DFT results

tetragonal Ni5InTe (No. 123)
functional: OFR2
volume of the conventional unit cell: 96.70 Å³
number of atoms in the cell: 7

cubic K3Pt4Sn4 (No. 217)
functional: r²SCAN
unit cell volume (Z = 2): 560.8 Å³
volume per atom: 25.49 Å³

cubic K4Ta3NbO12 (No. 229)
functional: r2SCAN-L
unit cell volume (40 atoms): 513.2 Å³

tetragonal Hf2CuGe3Te (No. 129)
functional: r2SCAN+rVV10
volume of the conventional unit cell: 262.6 Å³
number of atoms in the cell: 14

monoclinic InGaAl2Sb4 (No. 8)
functional: PBEsol
unit cell volume: 484.3 Å³
number of formula units Z: 2

cubic MgWRu2 (No. 225)
functional: r²SCAN
cell volume V (16 atoms): 232.0 Å³
volume per atom: 14.50 Å³

hexagonal CoCu (No. 187)
functional: PBEsol
conventional cell volume (2 atoms): 21.94 Å³

tetragonal SnGeO4 (No. 88)
functional: r²SCAN
volume of the conventional unit cell: 248.3 Å³
number of formula units Z: 4
volume per atom: 10.35 Å³